Computed values

[HSE12s] Mn2GeSe4 (I-42m): magnetic moment = 0.00 μB/formula unit
[HSE06] HgGe2O5 (Pbam): magnetic moment = 0.00 μB per formula unit
[HSE06] SrGa4O7 (C2/c): net moment = 0.00 μB/formula unit
[r²SCAN] TaAu2 (Immm): total magnetic moment = 0.00 μB per formula unit
[r²SCAN] RbLi2LaF6 (P4/mmm): total magnetic moment per formula unit = 0.00 μB
[r²SCAN+rVV10] KTl3CuCl5 (Amm2): total magnetic moment = 0.00 μB/formula unit
[r²SCAN] rhodium ditelluride (Pnnm): magnetic moment per formula unit = 0.00 μB
[r²SCAN] Ag3RhCl6 (P-31c): magnetic moment per formula unit = 0.00 μB
[r²SCAN+U] Li3Cr3VO8 (C2/m): total magnetic moment = 2.00 μB per formula unit
[r²SCAN] niobium(III) oxide (P-1): magnetic moment = 0.00 μB/formula unit
[revTPSS] ThAg2Cd (Fm-3m): magnetic moment = 0.00 μB per formula unit
[LDA] RbCuInF6 (P312) (remark: another spin order may be lower): net moment = 1.00 μB/formula unit
[r²SCAN] Ba2PbSbO6 (Fm-3m): total spin moment = 0.00 μB per formula unit
[PBE0] LuBO3 (P63/m): magnetic moment = 0.00 μB/formula unit
[r²SCAN] Na4NbO5 (P-1) (remark: the magnetic order is undecided): total magnetic moment per formula unit = 1.0 μB
[r²SCAN+U+rVV10] vanadium monoxide (Pm-3m): net magnetic moment = 0.00 μB per formula unit